Within HSE06 hybrid DFT, Ag$_{2}$In$_{4}$BiSbTe$_{4}$ (C222, no. 21) is found to have a unit-cell volume of 839.9 Å³ and a number of formula units Z of 2.
Ba2Ga2As2P (C2/m) was studied in r²SCAN+rVV10, where its unit-cell volume equals 374.1 Å³ and its number of atoms in the cell equals 14.